{"compound": "Fe3Sn2 alloyed with Ni at 1 of 12 Fe positions", "method": "r2SCAN meta-GGA", "relative formation volume [%]": -8.85, "formation energy [eV/atom]": 0.000118, "energy above the convex hull of competing phases [eV/atom]": 0.029}
{"compound": "Fe4Ni5Pd2", "space_group": "C2/m", "method": "r2SCAN meta-GGA", "formation energy relative to the convex hull [meV per atom]": 102, "cohesive energy [eV atom⁻¹]": 4.58, "density of states at the Fermi level [per eV per atom]": 0.74, "bare electronic specific heat coefficient γ [mJ/(mol K²)]": 19.1, "mass per unit volume [g/cm³]": 9.16}